formula & symmetry & functional & result \\
\hline
Na3TbDy2O6 & C2/m & r2SCAN & volume 14 Å³/atom \\
Ni2GaAs & Pmmn & PBEsol & magnetic moment 0.0 μB/atom \\